Calculated properties

## Cu2HgS4Si [Pmn21], free holes
HSE06 + SOC results
Seebeck coefficient at 600 K (doping 1e+18 per cm³): 674 μV/K
Seebeck coefficient at 600 K (doping 1e+19 per cm³): 476 μV/K
Seebeck coefficient at 600 K (doping 1e+20 per cm³): 286 μV/K
Seebeck coefficient at 600 K (doping 1e+21 per cm³): 128 μV/K

## O8Re2Sr [P-3m1]
r²SCAN+rVV10 results
volume: 16 Å³/atom

## Ag8Au(110) surface [I4/mmm], film thickness 12.2 Å
r²SCAN+SOC results
remark: doubtful: it includes the strain energy of another functional's geometry
surface energy: 1.1 J/m2

## HfNiAuAl [P-3m1]
r²SCAN results
mean interband ε2 from 800 to 2500 nm: 24

## Ca2CoRu3Si4 [P-4m2]
r²SCAN results
electrons per atom (filled shells, Co 3d): 8.1
band centre from the Fermi level (filled shells, Co 3d): -1.67 eV
electrons per atom (filled shells, Ru 4d): 7.7
band centre from the Fermi level (filled shells, Ru 4d): -2.55 eV
electrons per atom (filled shells, Si 3p): 3.0
band centre from the Fermi level (filled shells, Si 3p): -3.45 eV

## FeO24P6Ti4 [P-1]
r²SCAN+U results
computed band gap: 2.4 eV

## O11Se2V2 [C2/c], Cl on the O site, frac. coords [0.15, 0.12, 0.91], Wyckoff symbol 8f
r²SCAN with HSE06 band edges results
emission width at 300 K (hole capture at charge 0): 0.58 eV

## AgAlPd6 [P4/mmm]
r²SCAN results
nearest neighbours (Pd–Al): 2.69 Å
nearest neighbours (Pd–Pd): 2.69 Å
nearest neighbours (Pd–Ag): 2.80 Å

## Pt3S8Ta2 [Pbam]
r²SCAN results
energy of formation: -0.9 eV/atom

## Ag2BaSe4Sn [I222]
r²SCAN+rVV10 results
electron density of states mass: 0.28 m_e
effective density of conduction states at 300 K: 3.8e+18 per cm³
distance to the next conduction band: 1.45 eV
hole mass: 0.38 m_e
hole density of states mass: 0.39 m_e
effective density of valence states at 300 K: 6.1e+18 per cm³

## Al2InN3 [P3m1], (10-10)-plane biaxial strain: +2.25%, cell clamped out of plane
r²SCAN results
lowest optical phonon at the zone centre (negative if imaginary): 63.75 cm⁻¹

## CdGaMgTi [Pmmm], (010) in-plane biaxial strain of -1%
HSE06 results
density of states within about 0.2 eV of the Fermi level: 0.306 states/eV per atom
mean Fermi velocity: 6.349 10⁵ m/s

## Ag10SrY [Pmmm]
r²SCAN results
mean Bader charge (Sr): 1.43 e
mean Bader charge (Y): 1.77 e
mean Bader charge (Ag): -0.32 e

## S2TlY4 [Cmcm]
r²SCAN results
net moment: 0.0 μB/atom

## ordered Ta0.5Nb0.5Pd2 [Pmmm]
r²SCAN results
computed band gap: 0.0 eV

## Au2S3Sn [Cc]
PBEsol results
remark: doubtful
static permittivity: 19

## Ac2I2MgN2 [I4/mmm]
r²SCAN+rVV10 results
nearest neighbours (Mg–N): 2.14 Å
nearest neighbours (Ac–N): 2.67 Å
nearest neighbours (Mg–I): 3.43 Å

## BiMgMn2O6 [R3]
r²SCAN+U results
bulk modulus: 159 GPa

## CdNa2S4Sn [I-4], free carriers (electrons)
HSE06 + SOC results
highest power factor over relaxation time (300 K): 2.3 ×10¹⁰ W/(m K² s)
highest power factor over relaxation time (600 K): 6.0 ×10¹⁰ W/(m K² s)
highest power factor over relaxation time (900 K): 10 ×10¹⁰ W/(m K² s)

## IrO9V3 [C2/c]
r²SCAN with HSE06 band edges results
p type limit above valence band: 0.66 eV
n type limit below conduction band: 0.29 eV

## ordered In2.5Ga0.5S4 [I-4], at a temperature of 300 K
r²SCAN results
remark: metallic, and in good metals electrons carry most of the heat; the lattice part leaves out scattering by electrons, so may be too high
lattice thermal conductivity within one 100 nm grain (a): 0.61 W/(m K)
lattice thermal conductivity within one 100 nm grain (b): 0.61 W/(m K)
lattice thermal conductivity within one 100 nm grain (c): 0.46 W/(m K)

## AlBaPd2 [R-3m]
r²SCAN results
resistivity times mean free path along worst axis: 36.3 ×10⁻¹⁶ Ω m²

## Ba2FeO6Ru [P4/mmm], P4/mmm ordering, 67% unlike pairs
PBEsol results
computed band gap: 0.0 eV

## EuMnO3 [Pnma]
HSEsol results
computed least direct gap: 2.05 eV

## AgCl(110)/Ge(110) interface, fit 3
r²SCAN+rVV10 with HSE06 band edges results
valence offset (film less substrate): -1.77 eV
conduction offset (film less substrate): -0.0810 eV

## O13Rb2Ti6 [C2/m]
r²SCAN results
energy of formation: -3.2 eV/atom

## Cu2Hg2Cd2In2SnS9 [P1]
HSE06 results
computed band gap: 1.2 eV

## S4Sc4Si [Cc]
PBEsol results
density of states within about 0.4 eV of the Fermi level: 0.490 states/eV per atom

## interface of Pb0.5Ba0.5HfO3 with LaInO3 on Pb0.5Ba0.5HfO3(001)
a dielectric-dependent hybrid + SOC results
remark: this method failed a lab check: barrier for electrons
electron barrier from the first layer into the second: -0.043 eV

## Sr4ZnCdGe4O2S12 [P-4]
HSE06 results
bulk modulus: 45 GPa

## RbAgHfS3 [P21/m]
r²SCAN shifted to the HSE06 gap results
computed onset above band gap: 0.71 eV
onset of direct absorption at 10 per μm: 3.30 eV
direct absorption at 589 nm: 0.35 per μm
efficiency of an ideal solar cell 0.5 μm thick by direct absorption: 12.0 %

## Cs5F2NbS4 [Amm2]
r²SCAN+rVV10 results
electron mass (along c): 1.8 m_e
electron mass (along b): 5.2 m_e
electron mass (along a): 7.9 m_e